DFT results

formula; space group; case; functional; result; expt.
Fe5 Si1; P-3m1, No. 164; -; r2SCAN with spin–orbit coupling; "magnetic anisotropy constant K 1.05 MJ/m³; E_MAE 0.090 meV per magnetic atom; anisotropy field 1.3 T; κ (magnetic hardness) 0.55; theoretical limit of the magnetic energy product (BH)_max 871 kJ/m³; spin contribution to the magnetization 2.09 T"; -
Ge4 Nb1 Ni15; P4/mmm, No. 123; -; r2SCAN meta-GGA; "ε_2^inter(0.5 eV) 28; ε_2^inter(0.75 eV) 53; ε_2^inter(1 eV) 61; ε_2^inter(1.25 eV) 67; ε_2^inter(1.5 eV) 54; ε_2^inter(2 eV) 27"; -
cubic diamond (C); -; complex of a substitutional N dopant and a substitutional Sn dopant; HSE06 hybrid DFT; "total magnetization for charge state q = +1 0 Bohr magnetons; total magnetization for charge state q = 0 1 Bohr magnetons; total magnetization for charge state q = -1 0 Bohr magnetons"; -
In2 Sn1 Sr1 Zn1; I4mm, No. 107; -; r2SCAN meta-GGA; average volume per atom 26.6 Å^3/atom; -
Bi1 Co1 O3; Pm-3m, No. 221; -; r2SCAN+SOC; "density of electronic states g(E) within roughly 0.2 eV on either side of the Fermi level 0.189 states/eV per atom; maximum site-projected spin moment 0.029 Bohr magnetons"; Bi1 Co1 O3 (tetragonal, P4mm): ordered moment = 2.93 μB (for Co, 300 K)
Ga1 O1 Ti3; Pm-3m, No. 221; (100) surface plane, slab: large; RPBE; hydrogen adsorption energy calculated with the RPBE functional -0.42 eV; -
AgHgBr4; C2/m; -; r2SCAN+rVV10; average volume per atom 28.5 Å^3/atom; -
B4 Ca1 Mo1; P6/mmm, No. 191; -; r2SCAN meta-GGA; "Mo 4d orbital occupancy per atom 5.0; occupied Mo 4d band centre relative to E_F -4.16 eV; B 2p orbital occupancy per atom 2.6; occupied B 2p band centre relative to E_F -4.85 eV"; -
Mg1 Sc1 Zn1 Zr1; P4mm, No. 99; -; r2SCAN meta-GGA; average volume per atom 20.5 Å^3/atom; -
Mg1 Rh2 Y3; Ibam, No. 72; -; r2SCAN meta-GGA; "⟨q_Bader⟩(Y) 1.49 e; ⟨q_Bader⟩(Mg) 1.14 e; ⟨q_Bader⟩(Rh) -2.80 e"; -
P3 V5; P6_3/mcm, No. 193; -; r2SCAN meta-GGA; inverse volume compressibility 165 GPa; -
Zr2FeRu5B2; P4/mbm; -; r2SCAN with spin–orbit coupling; orbital magnetic moment of iron with spins along c 0.052 Bohr magnetons; -